Calculated properties

Formula & Space group & Case & Theory & Mean relative phonon linewidth at 300 K (BTE, r2SCAN, one element's mass changed) [%] & Relative coherence contribution to the lattice thermal conductivity at 300 K (BTE, r2SCAN, one element's mass changed) [%] & Γ$_{4ph}$/Γ$_{total}$ of heat-carrying phonons at 300 K (r2SCAN, BTE, mass of one element changed) [%] & Phonon mean free path at 50% cumulative lattice thermal conductivity at 300 K (BTE, r2SCAN, one element's mass changed) [nm] \\
\hline
InO$_{4}$Pd$_{2}$ & I4$_{1}$/a & temperature: 300, mass of: In, mass: 40.0 & Boltzmann equation in r2SCAN, with In's mass set to 40 & 1.26 & 4.22 & 9.7 & 33.5 \\